DFT results

PBEsol predicts that NiAs-type TiAs (shear strain of +1.5% between the [112̄0] and [11̄00] directions) has an EPC constant λ of 0.345 and an electron mean free path at 300 K of 3.599 nm.